Calculated properties

With DFT-LDA, we obtain for 1T-TiS2 (P-3m1) a unit cell volume of 52.12 Å³, a number of atoms in the cell of 3 and a volume per atom of 17.37 Å³.
Calculations on Ba2SrFe2O6 (I4/mmm, no. 139) with r²SCAN+U yield a conventional cell volume of 327.8 Å³, a number of atoms in the cell of 22 and a volume per atom of 14.90 Å³.
With DFT (PBEsol), we obtain for BaCu2Al (R-3m) a cell volume V (hexagonal axes) of 266.7 Å³ and a number of atoms in the cell of 12.
With GFN1-xTB (tight binding), we obtain for B6P5As (Cm, no. 8) a unit cell volume of 291.6 Å³, a number of atoms in the cell of 24 and a volume per atom of 12.15 Å³.
With SevenNet-0 (machine-learned potential), we obtain for TiTaW2 (P4mm, no. 99) a unit cell volume (Z = 1) of 65.82 Å³.
Calculations on Y2Au2MgSn (P3m1) with PET-OMat-S (machine-learned potential) yield a cell volume of 143.4 Å³ and a number of atoms in the cell of 6.
With PET-OMAD-S (machine-learned potential), we obtain for Ag3Cu (P4/nmm, no. 129) a unit cell volume of 122.5 Å³ and a number of formula units Z of 2.
Calculations on K2Pb2US6 (C2/m, no. 12) with r²SCAN+rVV10 yield a conventional cell volume of 640.0 Å³ and a number of atoms in the cell of 22.
With HSE06 hybrid DFT, we obtain for Ca2BiF (P21/c) a volume of the conventional unit cell (Z = 4) of 424.2 Å³.
With DFT (PBE), we obtain for MgMnO2 (R3m) a volume of the unit cell (hexagonal axes) of 311.6 Å³ and a number of atoms in the cell of 24.
Calculations on Fe2PtNi (P2/m) with optB88-vdW yield a conventional cell volume (Z = 1) of 50.86 Å³ and a volume per atom of 12.72 Å³.
With DFT (PBEsol), we obtain for Ta2Al3 (P4/m, no. 83) a unit cell volume (10 atoms) of 160.6 Å³.
With r2SCAN meta-GGA, we obtain for Pd5CuAu2 (I4/mmm, no. 139) a unit cell volume of 242.6 Å³ and a number of formula units Z of 2.
With r²SCAN0, we obtain for Mo2S3 (P21/m, no. 11) a cell volume V (10 atoms) of 165.2 Å³.
With DFT (PBEsol), we obtain for RbLiF2 (Cmcm, no. 63) a unit cell volume of 241.6 Å³ and a number of formula units Z of 4.
With r2SCAN meta-GGA, we obtain for KBe16Sb5O28 (Cmm2, no. 35) a unit cell volume of 916.0 Å³ and a number of atoms in the cell of 100.